formula & space group & system & method & remark & minimum optical phonon frequency ω$_{min}$ at the Γ point (imaginary modes negative) [cm^-1] \\
\hline
NaLi2S9 & Imm2 & - & PBEsol & - & 54.11 \\
Al$_{3}$In$_{2}$P$_{5}$ & I$\bar{4}$m2, no. 119 & at 3 GPa & GFN1-xTB (tight binding) & - & 43.12 \\
Sr2TiRuO6 & I4/m & at 20 GPa & PBEsol & - & 61.82 \\
Cs2YScS4 & P-3m1 & - & SevenNet-l3i5 (machine-learned potential) & - & 42.38 \\
CaBaLi$_{2}$Sb$_{2}$ & P$\bar{3}$m1, no. 164 & - & r2SCAN & - & 71.21 \\
La2Ag3In & Cm & - & PET-OMat-S (machine-learned potential) & - & 47.60 \\
Os$_{2}$Ca$_{2}$Ge$_{2}$C & C2/m, no. 12 & - & PBEsol & - & 104.3 \\
wolframite-type WNiO$_{4}$ & - & - & PBEsol & not the ground state & 97.85 \\
Ir$_{4}$Ti$_{3}$HfY$_{2}$ & C222, no. 21 & +1.6% uniaxial strain along [100] & r2SCAN & - & 63.66 \\
MgO$_{2}$ & Pa$\bar{3}$, no. 205 & +3% uniaxial strain along [001], other dimensions held & PBEsol & - & 211.1 \\
C2H6Br5SeTa & Cmc21 & - & PET-OMat-S+D3(BJ) (machine-learned potential) & - & 16.89 \\
Ba2Ca2As2O & I4/mmm & - & WC & - & 69.37 \\
GaPt$_{2}$Ag$_{4}$Ge & P$\bar{6}$m2, no. 187 & - & PBEsol & - & 53.37 \\
ZnPtAgTa & I$\bar{4}$m2, no. 119 & on the lattice of TaRhPtZn & r2SCAN & - & 126.2 \\
CaAlAs & I4/mmm & - & r2SCAN & - & 38.78 \\
OsSrCs$_{2}$O$_{6}$ & Fm$\bar{3}$m, no. 225 & - & PBEsol & - & 82.06 \\